First-principles data

Compound; Space group; System; Theory; Remark; Result
orthorhombic zinc monoarsenide; -; holes; HSE06 + SOC; -; "Seebeck coefficient at 300 K and a carrier concentration of 1e+18 cm⁻³ 412 μV K⁻¹; Seebeck coefficient at 300 K and a carrier concentration of 1e+19 cm⁻³ 221 μV K⁻¹; Seebeck coefficient at 300 K and a carrier concentration of 1e+20 cm⁻³ 74 μV K⁻¹"
zirconium pentatelluride; Cmcm, No. 63; holes; r2SCAN + SOC; The undoped crystal's own electrons and holes change the coefficient by 10 μV/K or more up to 10¹⁹ per cm³ at 300 K, up to 10²⁰ at 600 K and up to 10²⁰ at 900 K, and the second set's often at heavier doping and lower temperature too. Those values, of which some even have their sign reversed, hang on the gap, and on giving electrons and holes the same relaxation time. r2SCAN usually makes a gap too narrow. HSE06 gives these bands a gap of 0.07 eV; "Seebeck coefficient at 300 K and a carrier concentration of 1e+19 cm⁻³ 119 μV K⁻¹; Seebeck coefficient at 300 K and a carrier concentration of 1e+20 cm⁻³ 83 μV K⁻¹"
Ruddlesden-Popper Sr2HfO4; -; holes; HSE06 + SOC; -; "Seebeck coefficient at 300 K and a carrier concentration of 1e+18 cm⁻³ 639 μV K⁻¹; Seebeck coefficient at 300 K and a carrier concentration of 1e+19 cm⁻³ 441 μV K⁻¹; Seebeck coefficient at 300 K and a carrier concentration of 1e+20 cm⁻³ 249 μV K⁻¹; Seebeck coefficient at 300 K and a carrier concentration of 1e+21 cm⁻³ 100 μV K⁻¹"
alpha-alumina; R-3c, No. 167; holes; HSE06 + SOC; -; "Seebeck coefficient at 300 K and a carrier concentration of 1e+18 cm⁻³ 728 μV K⁻¹; Seebeck coefficient at 300 K and a carrier concentration of 1e+19 cm⁻³ 530 μV K⁻¹; Seebeck coefficient at 300 K and a carrier concentration of 1e+20 cm⁻³ 340 μV K⁻¹; Seebeck coefficient at 300 K and a carrier concentration of 1e+21 cm⁻³ 172 μV K⁻¹"
Li3BP2O8; P-1, No. 2; electrons; r2SCAN + SOC; -; "Seebeck coefficient at 300 K and a carrier concentration of 1e+18 cm⁻³ -431 μV K⁻¹; Seebeck coefficient at 300 K and a carrier concentration of 1e+19 cm⁻³ -238 μV K⁻¹; Seebeck coefficient at 300 K and a carrier concentration of 1e+20 cm⁻³ -83 μV K⁻¹"
BaAlTaO5; C2/c; electrons; HSE06 + SOC; -; "Seebeck coefficient at 300 K and a carrier concentration of 1e+18 cm⁻³ -712 μV K⁻¹; Seebeck coefficient at 300 K and a carrier concentration of 1e+19 cm⁻³ -514 μV K⁻¹; Seebeck coefficient at 300 K and a carrier concentration of 1e+20 cm⁻³ -316 μV K⁻¹; Seebeck coefficient at 300 K and a carrier concentration of 1e+21 cm⁻³ -119 μV K⁻¹"
Li2CaTa2O7; Cmcm, No. 63; holes; HSE06 + SOC; -; "Seebeck coefficient at 300 K and a carrier concentration of 1e+18 cm⁻³ 733 μV K⁻¹; Seebeck coefficient at 300 K and a carrier concentration of 1e+19 cm⁻³ 535 μV K⁻¹; Seebeck coefficient at 300 K and a carrier concentration of 1e+20 cm⁻³ 340 μV K⁻¹; Seebeck coefficient at 300 K and a carrier concentration of 1e+21 cm⁻³ 163 μV K⁻¹"
ZnMo2O7; P2_1, No. 4; holes; HSE06 + SOC; The holes are so heavy that they may hop rather than move in bands, which the calculation assumes; "Seebeck coefficient at 300 K and a carrier concentration of 1e+18 cm⁻³ 726 μV K⁻¹; Seebeck coefficient at 300 K and a carrier concentration of 1e+19 cm⁻³ 528 μV K⁻¹; Seebeck coefficient at 300 K and a carrier concentration of 1e+20 cm⁻³ 330 μV K⁻¹; Seebeck coefficient at 300 K and a carrier concentration of 1e+21 cm⁻³ 138 μV K⁻¹"
Al3O3N; Pnma, No. 62; holes; r2SCAN + SOC; -; "Seebeck coefficient at 300 K and a carrier concentration of 1e+18 cm⁻³ 628 μV K⁻¹; Seebeck coefficient at 300 K and a carrier concentration of 1e+19 cm⁻³ 430 μV K⁻¹; Seebeck coefficient at 300 K and a carrier concentration of 1e+20 cm⁻³ 238 μV K⁻¹; Seebeck coefficient at 300 K and a carrier concentration of 1e+21 cm⁻³ 85 μV K⁻¹"
InGeSe3; P-31m, No. 162; electrons; r2SCAN + SOC; -; "Seebeck coefficient at 300 K and a carrier concentration of 1e+18 cm⁻³ -248 μV K⁻¹; Seebeck coefficient at 300 K and a carrier concentration of 1e+19 cm⁻³ -90 μV K⁻¹; Seebeck coefficient at 300 K and a carrier concentration of 1e+20 cm⁻³ -24 μV K⁻¹"
Bi2S3; R-3c; holes; HSE06 + SOC; -; "Seebeck coefficient at 300 K and a carrier concentration of 1e+18 cm⁻³ 414 μV K⁻¹; Seebeck coefficient at 300 K and a carrier concentration of 1e+19 cm⁻³ 222 μV K⁻¹; Seebeck coefficient at 300 K and a carrier concentration of 1e+20 cm⁻³ 67 μV K⁻¹"
uranyl fluoride; R-3m, No. 166; holes; r2SCAN + SOC; -; "Seebeck coefficient at 300 K and a carrier concentration of 1e+18 cm⁻³ 661 μV K⁻¹; Seebeck coefficient at 300 K and a carrier concentration of 1e+19 cm⁻³ 463 μV K⁻¹; Seebeck coefficient at 300 K and a carrier concentration of 1e+20 cm⁻³ 269 μV K⁻¹; Seebeck coefficient at 300 K and a carrier concentration of 1e+21 cm⁻³ 104 μV K⁻¹"
ZnInGaTe2Se2; P1, No. 1; holes; r2SCAN + SOC; -; "Seebeck coefficient at 300 K and a carrier concentration of 1e+18 cm⁻³ 453 μV K⁻¹; Seebeck coefficient at 300 K and a carrier concentration of 1e+19 cm⁻³ 266 μV K⁻¹; Seebeck coefficient at 300 K and a carrier concentration of 1e+20 cm⁻³ 127 μV K⁻¹; Seebeck coefficient at 300 K and a carrier concentration of 1e+21 cm⁻³ 51 μV K⁻¹"
MgC2S2O6F6; R-3; holes; HSE06 + SOC; The holes are so heavy that they may hop rather than move in bands, which the calculation assumes; "Seebeck coefficient at 300 K and a carrier concentration of 1e+18 cm⁻³ 862 μV K⁻¹; Seebeck coefficient at 300 K and a carrier concentration of 1e+19 cm⁻³ 664 μV K⁻¹; Seebeck coefficient at 300 K and a carrier concentration of 1e+20 cm⁻³ 465 μV K⁻¹; Seebeck coefficient at 300 K and a carrier concentration of 1e+21 cm⁻³ 267 μV K⁻¹"
Ba2GeTe2Se2; P2_1/m, No. 11; holes; HSE06 + SOC; -; "Seebeck coefficient at 300 K and a carrier concentration of 1e+18 cm⁻³ 409 μV K⁻¹; Seebeck coefficient at 300 K and a carrier concentration of 1e+19 cm⁻³ 220 μV K⁻¹; Seebeck coefficient at 300 K and a carrier concentration of 1e+20 cm⁻³ 79 μV K⁻¹; Seebeck coefficient at 300 K and a carrier concentration of 1e+21 cm⁻³ 18 μV K⁻¹"
Sc6WO12; R-3, No. 148; holes; r2SCAN + SOC; -; "Seebeck coefficient at 300 K and a carrier concentration of 1e+18 cm⁻³ 664 μV K⁻¹; Seebeck coefficient at 300 K and a carrier concentration of 1e+19 cm⁻³ 467 μV K⁻¹; Seebeck coefficient at 300 K and a carrier concentration of 1e+20 cm⁻³ 285 μV K⁻¹; Seebeck coefficient at 300 K and a carrier concentration of 1e+21 cm⁻³ 138 μV K⁻¹"
Sr3CaO4; Cmmm, No. 65; holes; r2SCAN + SOC; -; "Seebeck coefficient at 300 K and a carrier concentration of 1e+18 cm⁻³ 687 μV K⁻¹; Seebeck coefficient at 300 K and a carrier concentration of 1e+19 cm⁻³ 490 μV K⁻¹; Seebeck coefficient at 300 K and a carrier concentration of 1e+20 cm⁻³ 304 μV K⁻¹; Seebeck coefficient at 300 K and a carrier concentration of 1e+21 cm⁻³ 159 μV K⁻¹"
Ru2As3P; Pm, No. 6; electrons; HSE06 + SOC; -; "Seebeck coefficient at 300 K and a carrier concentration of 1e+18 cm⁻³ -495 μV K⁻¹; Seebeck coefficient at 300 K and a carrier concentration of 1e+19 cm⁻³ -302 μV K⁻¹; Seebeck coefficient at 300 K and a carrier concentration of 1e+20 cm⁻³ -133 μV K⁻¹; Seebeck coefficient at 300 K and a carrier concentration of 1e+21 cm⁻³ -35 μV K⁻¹"
Zn4P6N12S; I-43m, No. 217; electrons; HSE06 + SOC; -; "Seebeck coefficient at 300 K and a carrier concentration of 1e+18 cm⁻³ -494 μV K⁻¹; Seebeck coefficient at 300 K and a carrier concentration of 1e+19 cm⁻³ -297 μV K⁻¹; Seebeck coefficient at 300 K and a carrier concentration of 1e+20 cm⁻³ -122 μV K⁻¹; Seebeck coefficient at 300 K and a carrier concentration of 1e+21 cm⁻³ -56 μV K⁻¹"
KBa4Sb3O; I4/mcm, No. 140; electrons; HSE06 + SOC; -; "Seebeck coefficient at 300 K and a carrier concentration of 1e+18 cm⁻³ -700 μV K⁻¹; Seebeck coefficient at 300 K and a carrier concentration of 1e+19 cm⁻³ -501 μV K⁻¹; Seebeck coefficient at 300 K and a carrier concentration of 1e+20 cm⁻³ -303 μV K⁻¹; Seebeck coefficient at 300 K and a carrier concentration of 1e+21 cm⁻³ -98 μV K⁻¹"
Sc4C3; I-43d, No. 220; holes; r2SCAN + SOC; The undoped crystal's own electrons and holes change the coefficient by 10 μV/K or more up to 10¹⁸ per cm³ at 600 K and up to 10¹⁹ at 900 K, and the second set's often at heavier doping and lower temperature too. Those values hang on the gap, and on giving electrons and holes the same relaxation time. r2SCAN usually makes a gap too narrow. HSE06 gives these bands a gap of 1.01 eV; "Seebeck coefficient at 300 K and a carrier concentration of 1e+18 cm⁻³ 403 μV K⁻¹; Seebeck coefficient at 300 K and a carrier concentration of 1e+19 cm⁻³ 213 μV K⁻¹; Seebeck coefficient at 300 K and a carrier concentration of 1e+20 cm⁻³ 71 μV K⁻¹"
Sr2Mg3H10; C2/m, No. 12; electrons; HSE06 + SOC; -; "Seebeck coefficient at 300 K and a carrier concentration of 1e+18 cm⁻³ -513 μV K⁻¹; Seebeck coefficient at 300 K and a carrier concentration of 1e+19 cm⁻³ -317 μV K⁻¹; Seebeck coefficient at 300 K and a carrier concentration of 1e+20 cm⁻³ -132 μV K⁻¹; Seebeck coefficient at 300 K and a carrier concentration of 1e+21 cm⁻³ -35 μV K⁻¹"
SrCa6O(PO4)4; R-3m, No. 166; holes; HSE06 + SOC; The holes are so heavy that they may hop rather than move in bands, which the calculation assumes; "Seebeck coefficient at 300 K and a carrier concentration of 1e+18 cm⁻³ 808 μV K⁻¹; Seebeck coefficient at 300 K and a carrier concentration of 1e+19 cm⁻³ 610 μV K⁻¹; Seebeck coefficient at 300 K and a carrier concentration of 1e+20 cm⁻³ 411 μV K⁻¹; Seebeck coefficient at 300 K and a carrier concentration of 1e+21 cm⁻³ 206 μV K⁻¹"
CdI2-type hafnium diselenide; -; electrons; HSE06 + SOC; -; "Seebeck coefficient at 300 K and a carrier concentration of 1e+18 cm⁻³ -572 μV K⁻¹; Seebeck coefficient at 300 K and a carrier concentration of 1e+19 cm⁻³ -375 μV K⁻¹; Seebeck coefficient at 300 K and a carrier concentration of 1e+20 cm⁻³ -192 μV K⁻¹; Seebeck coefficient at 300 K and a carrier concentration of 1e+21 cm⁻³ -71 μV K⁻¹"